Simulation summary

zinc-blende CdSe (F-43m) | PBEsol | unit-cell volume 225.9 Å³ | number of atoms in the cell 8 | volume per atom 28.24 Å³
In4N3P (No. 25) | r2SCAN | unit-cell volume 142.1 Å³ | number of formula units Z 1